According to DFT (PBEsol), YGeTaO6 (P-31c) has a conventional cell volume of 217.8 Å³ and a number of atoms in the cell of 18. According to HSE06 hybrid DFT, PtAl4Ga (P4/mmm) has a conventional cell volume (6 atoms) of 106.4 Å³ and a volume per atom of 17.73 Å³. According to PBE+D3(BJ), BiTaC2 (R3m) has a conventional cell volume (hexagonal axes) of 222.2 Å³ and a number of formula units Z of 3. According to PET-OMat-S (machine-learned potential), EuSrAsI (R3m) has a conventional cell volume (hexagonal axes, Z = 3) of 422.4 Å³. At the DFT-LDA level, In2Pb (C2/m) shows a conventional cell volume (Z = 4) of 314.8 Å³. At the r2SCAN meta-GGA level, MgAl2TiO6 (R3) shows a conventional cell volume (hexagonal axes, 30 atoms) of 277.8 Å³. According to r2SCAN meta-GGA, In2Ta4O11 (R-3c) has a conventional cell volume (hexagonal axes) of 1286 Å³ and a number of formula units Z of 6. According to r2SCAN meta-GGA, HfN (hafnium nitride) (R-3m) has a conventional cell volume (hexagonal axes, 30 atoms) of 348.6 Å³. According to r²SCAN+rVV10, CaAu2F12 (P-4m2) has a conventional cell volume of 233.8 Å³, a number of formula units Z of 1 and a volume per atom of 15.59 Å³. According to DFT-LDA, Y2CoNiSe6 (R-3) has a conventional cell volume (hexagonal axes) of 556.6 Å³ and a number of formula units Z of 3. According to DFT (PBEsol), ScAuO3 (Cmmm) has a conventional cell volume of 254.5 Å³ and a number of formula units Z of 4. According to PET-OMat-S (machine-learned potential), IrCuZnGa (I-4m2) has a conventional cell volume of 110.0 Å³, a number of atoms in the cell of 8 and a volume per atom of 13.75 Å³. According to DFT (PBEsol), Ru2NiAl3 (P4/mmm) has a conventional cell volume of 76.51 Å³ and a number of atoms in the cell of 6. According to DFT (PBEsol), InGa6P7 (R3) has a conventional cell volume (hexagonal axes) of 872.9 Å³ and a number of formula units Z of 3. At the DFT (PBEsol) level, corundum-type indium(III) oxide (R-3c) shows a conventional cell volume (hexagonal axes, 30 atoms) of 383.7 Å³. According to r2SCAN meta-GGA, Gd4Ag15ZnIn4 (R3m) has a conventional cell volume (hexagonal axes) of 1442 Å³ and a number of formula units Z of 3. At the r²SCAN+D3(BJ)-ATM level, body-centered cubic niobium shows a conventional cell volume of 35.59 Å³ and a number of atoms in the cell of 2. At the SG4 level, MgSc2Al (Fm-3m) shows a conventional cell volume of 326.6 Å³ and a number of atoms in the cell of 16. At the r2SCAN meta-GGA level, CaZn5 (P6/mmm) shows a conventional cell volume (Z = 1) of 102.1 Å³ and a volume per atom of 17.01 Å³. At the vdW-DF-C09 level, MgZn5O6 (P3m1) shows a conventional cell volume of 142.5 Å³, a number of atoms in the cell of 12 and a volume per atom of 11.87 Å³. At the r²SCAN+D3 level, Mg(OH)2 (magnesium hydroxide) (Fdd2) shows a conventional cell volume of 290.0 Å³ and a number of formula units Z of 8. At the BEEF-vdW level, Sn (tin) (R-3m) shows a conventional cell volume (hexagonal axes) of 259.2 Å³ and a number of atoms in the cell of 9. At the DFT (PBE) level, CoRuF6 (R-3) shows a conventional cell volume (hexagonal axes) of 326.6 Å³ and a number of formula units Z of 3. According to DFT-LDA, AuLi2AsS4 (P-42m) has a conventional cell volume (Z = 1) of 158.5 Å³ and a volume per atom of 19.82 Å³. According to MACE-MPA-0 (machine-learned potential), Sr2IrAgC (P4/mmm) has a conventional cell volume of 121.1 Å³ and a number of atoms in the cell of 5. At the r2SCAN meta-GGA level, NiSbAs (P213) shows a conventional cell volume of 217.2 Å³ and a number of atoms in the cell of 12. At the PBEsol+D3 level, CdAlGaSe4 (I-4) shows a conventional cell volume (14 atoms) of 341.5 Å³. According to PET-MAD-S 1.6 (machine-learned potential), LiAlSe2 (lithium aluminum selenide) (I4/mcm) has a conventional cell volume (Z = 4) of 343.2 Å³. According to r2SCAN meta-GGA, Hf3IrPdIn3 (P-6) has a conventional cell volume (8 atoms) of 159.0 Å³ and a volume per atom of 19.87 Å³. According to r2SCAN meta-GGA, Sr2RhAl (R3m) has a conventional cell volume (hexagonal axes, Z = 3) of 399.3 Å³. At the r2SCAN meta-GGA level, Ti2Fe5GaB2 (P4/mbm) shows a conventional cell volume of 215.8 Å³ and a number of atoms in the cell of 20. At the DFT (PBEsol) level, Pd2CuSn (Pmm2) shows a conventional cell volume (Z = 2) of 121.1 Å³.